{"compound": "K2YPuTe4", "space_group": "P2/m", "method": "r2SCAN+rVV10", "unit cell volume [Å³]": 286.2, "number of atoms in the cell": 8}
{"compound": "MoWN₂", "space_group": "Cm", "method": "PET-MAD-S 1.6 (machine-learned potential)", "unit cell volume (32 atoms) [Å³]": 323.1}
{"compound": "MoNaO₂", "space_group": "R3̄m", "method": "PBE", "unit cell volume (hexagonal axes, 12 atoms) [Å³]": 126.8}
{"compound": "CuMn₂LiP₂", "space_group": "P4̄m2", "method": "HSE06", "unit cell volume (6 atoms) [Å³]": 96.06}
{"compound": "Pt₂HfSe₆", "space_group": "R3̄", "method": "r2SCAN+D3(BJ)-ATM", "unit cell volume (hexagonal axes, Z = 3) [Å³]": 636.9}
{"compound": "ZnPd₃", "space_group": "I4/mmm", "method": "PBEsol", "unit cell volume (Z = 2) [Å³]": 113.8, "volume per atom [Å³]": 14.23}
{"compound": "HfGaAuO₃", "space_group": "P2₁/c", "method": "r2SCAN+rVV10", "unit cell volume (24 atoms) [Å³]": 316.1, "volume per atom [Å³]": 13.17}
{"compound": "WTi₇C₈", "space_group": "P6₃/mmc", "method": "r2SCAN", "unit cell volume (32 atoms) [Å³]": 323.8}